1. Cd(SO<sub>2</sub>)<sub>2</sub>(AsF<sub>6</sub>)<sub>2</sub> (space group #43): r²SCAN shifted to the HSE06 gap threshold energy for direct absorption of 1 per micrometer 5.11 eV, theoretical optical absorption onset relative to E<sub>g</sub> 0.04 eV, threshold energy for direct absorption of 10 per micrometer 6.34 eV, direct absorption coefficient at 589 nm 0.00 per μm, ideal solar cell efficiency for a 0.5 μm thick absorber with direct absorption only 0.0 %